{"compound": "Nb2C", "space_group": "Pnma", "method": "vdW-DF-cx", "volume of the conventional unit cell (Z = 4) [Å³]": 166.1}
{"compound": "LaCuSnS3", "space_group": "P21/m, monoclinic", "method": "SG4", "volume of the conventional unit cell [Å³]": 268.3, "number of atoms in the cell": 12}
{"compound": "Cu2HgSiSe4", "space_group": "I-42m, tetragonal", "method": "HSE", "volume of the conventional unit cell (Z = 2) [Å³]": 364.6}
{"compound": "Y2CoIr2Pd", "space_group": "C2/m, monoclinic", "method": "HSE", "remark": "not the ground state", "volume of the conventional unit cell (Z = 2) [Å³]": 212.3}